Calculations on AcSI (space group R-3m) with r²SCAN with spin–orbit coupling yield a spin-splitting energy ΔE (VB) of 0.00 meV, a valence-band spin-splitting coefficient α of 0.00 eV Å, a spin splitting Δ_CB of 0.00 meV and a spin-splitting coefficient α_CB of 0.00 eV Å. Calculations on C11H15BF2 (space group P-1) with r²SCAN with spin–orbit coupling yield a spin-splitting energy ΔE (VB) of 0.00 meV, a valence-band spin-splitting coefficient α of 0.00 eV Å, a spin splitting Δ_CB of 0.00 meV and a spin-splitting coefficient α_CB of 0.00 eV Å. With r²SCAN with spin–orbit coupling, we obtain for CaK4Br6 (space group R-3c) a spin-splitting energy ΔE (VB) of 0.00 meV, a valence-band spin-splitting coefficient α of 0.00 eV Å, a spin splitting Δ_CB of 0.00 meV and a spin-splitting coefficient α_CB of 0.00 eV Å. Calculations on NbCa2Na3O6 (space group Fddd) with r²SCAN with spin–orbit coupling yield a spin-splitting energy ΔE (VB) of 0.00 meV, a valence-band spin-splitting coefficient α of 0.00 eV Å, a spin splitting Δ_CB of 0.00 meV and a spin-splitting coefficient α_CB of 0.00 eV Å. With r²SCAN with spin–orbit coupling, we obtain for ScRbF4 (space group Cmcm) a spin-splitting energy ΔE (VB) of 0.00 meV, a valence-band spin-splitting coefficient α of 0.00 eV Å, a spin splitting Δ_CB of 0.00 meV and a spin-splitting coefficient α_CB of 0.00 eV Å. With r²SCAN with spin–orbit coupling, we obtain for BiMgCa2Sb (space group Cmc21) a spin-splitting energy ΔE (VB) of 11 meV, a valence-band spin-splitting coefficient α of 0.32 eV Å, a spin splitting Δ_CB of 0.00 meV and a spin-splitting coefficient α_CB of 0.12 eV Å. With r²SCAN with spin–orbit coupling, we obtain for RhTeI (space group P21/m) a spin-splitting energy ΔE (VB) of 0.00 meV, a valence-band spin-splitting coefficient α of 0.00 eV Å, a spin splitting Δ_CB of 0.00 meV and a spin-splitting coefficient α_CB of 0.00 eV Å. With r²SCAN with spin–orbit coupling, we obtain for ZnRb2GeS4 (space group Fddd) a spin-splitting energy ΔE (VB) of 0.00 meV, a valence-band spin-splitting coefficient α of 0.00 eV Å, a spin splitting Δ_CB of 0.00 meV and a spin-splitting coefficient α_CB of 0.00 eV Å. Calculations on SnAg8Te6 (space group Pmn21) with r²SCAN with spin–orbit coupling yield a spin-splitting energy ΔE (VB) of 5 meV, a valence-band spin-splitting coefficient α of 0.33 eV Å, a spin splitting Δ_CB of 6 meV and a spin-splitting coefficient α_CB of 0.37 eV Å. With r²SCAN with spin–orbit coupling, we obtain for thallium indium disulfide (space group R-3m) a spin-splitting energy ΔE (VB) of 0.00 meV, a valence-band spin-splitting coefficient α of 0.00 eV Å, a spin splitting Δ_CB of 0.00 meV and a spin-splitting coefficient α_CB of 0.00 eV Å. Calculations on Ag2NO3Br (space group Pnma) with r²SCAN with spin–orbit coupling yield a spin-splitting energy ΔE (VB) of 0.00 meV, a valence-band spin-splitting coefficient α of 0.00 eV Å, a spin splitting Δ_CB of 0.00 meV and a spin-splitting coefficient α_CB of 0.00 eV Å. Calculations on H10O8S (space group P-421c) with r²SCAN with spin–orbit coupling yield a spin-splitting energy ΔE (VB) of 0.00 meV and a spin splitting Δ_CB of 0.00 meV. With r²SCAN with spin–orbit coupling, we obtain for silver aluminum telluride (space group Pmn21) a spin-splitting energy ΔE (VB) of 0.00 meV, a valence-band spin-splitting coefficient α of 0.24 eV Å, a spin splitting Δ_CB of 0.00 meV and a spin-splitting coefficient α_CB of 0.40 eV Å. With r²SCAN with spin–orbit coupling, we obtain for Ag2CePbBr8 (space group P-1) a spin-splitting energy ΔE (VB) of 0.00 meV, a valence-band spin-splitting coefficient α of 0.00 eV Å, a spin splitting Δ_CB of 0.00 meV and a spin-splitting coefficient α_CB of 0.00 eV Å. With r²SCAN with spin–orbit coupling, we obtain for FrH2Cl3 (space group C2/c) a spin-splitting energy ΔE (VB) of 0.00 meV, a valence-band spin-splitting coefficient α of 0.00 eV Å, a spin splitting Δ_CB of 0.00 meV and a spin-splitting coefficient α_CB of 0.00 eV Å. Calculations on InAgRb2Cl6 (space group R-3) with r²SCAN with spin–orbit coupling yield a spin-splitting energy ΔE (VB) of 0.00 meV, a valence-band spin-splitting coefficient α of 0.00 eV Å, a spin splitting Δ_CB of 0.00 meV and a spin-splitting coefficient α_CB of 0.00 eV Å. With r²SCAN with spin–orbit coupling, we obtain for SnCaSe2 (space group R-3m) a spin-splitting energy ΔE (VB) of 0.00 meV, a valence-band spin-splitting coefficient α of 0.00 eV Å, a spin splitting Δ_CB of 0.00 meV and a spin-splitting coefficient α_CB of 0.00 eV Å. Calculations on Li2Pb2O3 (space group P21/c) with r²SCAN with spin–orbit coupling yield a spin-splitting energy ΔE (VB) of 0.00 meV, a valence-band spin-splitting coefficient α of 0.00 eV Å, a spin splitting Δ_CB of 0.00 meV and a spin-splitting coefficient α_CB of 0.00 eV Å. Calculations on Ga2TlRbI4 (space group P2/m) with r²SCAN with spin–orbit coupling yield a spin-splitting energy ΔE (VB) of 0.00 meV, a valence-band spin-splitting coefficient α of 0.00 eV Å, a spin splitting Δ_CB of 0.00 meV and a spin-splitting coefficient α_CB of 0.00 eV Å. With r²SCAN with spin–orbit coupling, we obtain for CuK5P2 (space group R-3m) a spin-splitting energy ΔE (VB) of 0.00 meV, a valence-band spin-splitting coefficient α of 0.00 eV Å, a spin splitting Δ_CB of 0.00 meV and a spin-splitting coefficient α_CB of 0.00 eV Å. With r²SCAN with spin–orbit coupling, we obtain for NaBe2GaF8 (space group C2/m) a spin-splitting energy ΔE (VB) of 0.00 meV, a valence-band spin-splitting coefficient α of 0.00 eV Å, a spin splitting Δ_CB of 0.00 meV and a spin-splitting coefficient α_CB of 0.00 eV Å. Calculations on Zn5Al2S8 (space group I-4m2) with r²SCAN with spin–orbit coupling yield a spin-splitting energy ΔE (VB) of 0.00 meV and a spin splitting Δ_CB of 0.00 meV. With r²SCAN with spin–orbit coupling, we obtain for ZrGaKCl6 (space group P42nm) a spin-splitting energy ΔE (VB) of 16 meV, a valence-band spin-splitting coefficient α of 0.25 eV Å and a spin splitting Δ_CB of 0.00 meV. With r²SCAN with spin–orbit coupling, we obtain for Ca3K2Si3O10 (space group C2/c) a spin-splitting energy ΔE (VB) of 0.00 meV, a valence-band spin-splitting coefficient α of 0.00 eV Å, a spin splitting Δ_CB of 0.00 meV and a spin-splitting coefficient α_CB of 0.00 eV Å.